Crystal; Symmetry; System; Theory; Remark; Result
Ti6CrRu5; Immm; -; r2SCAN+SOC; -; "magnetocrystalline anisotropy energy per unit volume 0.027 MJ/m³; magnetocrystalline anisotropy (MCA) 0.029 meV per magnetic atom; spin contribution to the magnetization 0.09 T"
In2Al3NP4; R3m; -; B1WC; -; theoretical band-gap energy 0.58 eV
CsKMoBr6; P312; -; r2SCAN+U+rVV10; -; formation energy per atom -1.22 eV atom⁻¹
PbSnAs2; I-42d; -; r²SCAN; doubtful: it relaxed to a cell whose proportions differ from the given one's by over 8%; formation energy per atom 0.03 eV atom⁻¹
SrMgAgAu2; I-4m2; -; r²SCAN; -; B_0 65 GPa
Ac3Si2S8I; C2/c; S_Si center, in the growth that favours it most; r2SCAN+rVV10 with HSE06 band edges; further charges may be stable; "formation energy (charge +2, Fermi level at VBM) 0.16 eV; formation energy (charge +1, Fermi level at VBM) 1.34 eV; formation energy (charge 0, Fermi level at VBM) 2.62 eV; formation energy (charge -1, Fermi level at VBM) 4.48 eV; formation energy (charge -2, Fermi level at VBM) 6.43 eV; formation energy (charge -3, Fermi level at VBM) 9.02 eV"
RbPbBi; P63mc; -; SevenNet-0 (machine-learned potential); -; formation energy per atom -0.27 eV atom⁻¹
Al(110)/1L HfSe2 junction; -; -; r2SCAN+rVV10; -; "energy per unit area to separate the interface into unrelaxed slabs 0.638 J/m2; interfacial spacing 2.579 Å; contact work function 4.089 eV"
Ba3Au; P4/mmm; -; r²SCAN; -; Au magnetic moment -0.04 μB
CaSn4Te5; I4/mmm; free holes; r2SCAN+SOC; The undoped crystal's own electrons and holes change the coefficient by 10 μV/K or more up to 10¹⁹ per cm³ at 600 K and up to 10¹⁹ at 900 K, and the second set's often at heavier doping and lower temperature too. Those values hang on the gap, and on giving electrons and holes the same relaxation time. r2SCAN usually makes a gap too narrow. HSE06 gives these bands a gap of 0.32 eV; "thermoelectric power at 300 K and a carrier density of 1e+18 cm⁻³ 265 μV K⁻¹; thermoelectric power at 300 K and a carrier density of 1e+19 cm⁻³ 120 μV K⁻¹; thermoelectric power at 300 K and a carrier density of 1e+20 cm⁻³ 72 μV K⁻¹; thermoelectric power at 300 K and a carrier density of 1e+21 cm⁻³ 19 μV K⁻¹"
Sn5SbSe4; I4/m; -; r2SCAN+rVV10; -; "N_5s(E_F) of Sn in states/(eV·Sn atom) 0.13; N_5p(E_F) of Sn in states/(eV·Sn atom) 0.16; N_5s(E_F) of Sb in states/(eV·Sb atom) 0.032; N_5p(E_F) of Sb in states/(eV·Sb atom) 0.54; N_4p(E_F) of Se in states/(eV·Se atom) 0.23"
Hf2Pd3Cu; P4mm; -; r²SCAN; -; total DOS at the Fermi energy calculated with SOC 0.30 per eV per atom
ordered CdTe0.2S0.8; I-4m2; -; r2SCAN+rVV10 and r2SCAN; -; "Fröhlich α (electrons) 0.457; polaron binding energy for electrons 15 meV; electron polaron effective mass 0.14 m_e"
(10-14) ScIn(BO3)2 surface; R-3; outermost layer 2 O, subsurface ScInB2O2; r²SCAN; -; shift of the outer O atoms toward the vacuum, relative to the slab midplane -0.04 Å
CdAt2; R-3m; two-dimensional crystal, 1 layer; PET-MAD-S 1.6+D3(BJ) (machine-learned potential); -; energy of cleavage 0.27 J/m2
potassium zirconate (K2ZrO3); Pnma; free holes; r2SCAN+SOC; -; "thermoelectric power at 300 K and a carrier density of 1e+18 cm⁻³ 671 μV K⁻¹; thermoelectric power at 300 K and a carrier density of 1e+19 cm⁻³ 473 μV K⁻¹; thermoelectric power at 300 K and a carrier density of 1e+20 cm⁻³ 277 μV K⁻¹; thermoelectric power at 300 K and a carrier density of 1e+21 cm⁻³ 101 μV K⁻¹"
Sr2Pt4GaAs3; P-4m2; -; r²SCAN; -; density of states at the Fermi level 0.54 per eV per atom
In7Ga4; P-6m2; -; r²SCAN; -; "volume-normalised absorption cross-section of a small spherical particle in water over 400–700 nm 5.1 μm²/μm³; volume-normalised absorption cross-section of a small spherical particle in water over 700–1350 nm 1.2 μm²/μm³"
YPd; Cmcm; -; GGA-PBEsol; -; "DOS within ~0.2 eV of E_F 0.664 states/eV per atom; average electron speed at the Fermi level 4.817 10⁵ m/s"
LaYO2(CN2); P3m1; -; r²SCAN; -; "m_e* (DOS) 3.7 m_e; electron effective density of states (Nc) at 300 K 1.8e+20 cm⁻³; ΔE to next CB 0.49 eV; hole effective mass 2.2 m_e; hole density-of-states effective mass 12 m_e; N_V (300 K) 1.1e+21 cm⁻³"
C24H26N4; P-1; -; r2SCAN+rVV10; -; "hole effective mass at 22° from [1−10] 21 m_e; hole effective mass at 13° from [111] 30 m_e; hole effective mass at 12° from [01−1] 38 m_e"
CaOsPtSi2; I-4m2; -; GGA-PBEsol; -; DOS within ~0.2 eV of E_F 0.308 states/eV per atom
Zr2N2Se; P63/mmc; Dy_Zr center; HSE; 4f levels left out; "trap level E_t − E_v (0/-1) 0.01 eV; trap depth E_c − E_t (0/-1) 1.14 eV"
NiN4H6O4; C2/m; at 2 GPa; HSE06+BSE; -; median optical transition energy 7.831 eV